Calculated properties

r²SCAN gives AuAgLa2 (space group Pmn21) a number of 5d electrons per lanthanum atom in filled states of 2.2, a normalized first moment of the occupied La 5d projected density of states about EF of -1.88 eV, a number of 4f electrons per lanthanum atom in filled states of 0.1, a normalized first moment of the occupied La 4f projected density of states about EF of -2.00 eV, a number of 4d electrons per silver atom in filled states of 9.7 and a normalized first moment of the occupied Ag 4d projected density of states about EF of -5.38 eV.
r²SCAN gives GdRh3B (space group Pm-3m) a number of 5d electrons per gadolinium atom in filled states of 2.0, a normalized first moment of the occupied Gd 5d projected density of states about EF of -2.66 eV, a number of 4f electrons per gadolinium atom in filled states of 7.1, a normalized first moment of the occupied Gd 4f projected density of states about EF of -4.33 eV, a number of 4d electrons per rhodium atom in filled states of 8.3 and a normalized first moment of the occupied Rh 4d projected density of states about EF of -2.51 eV.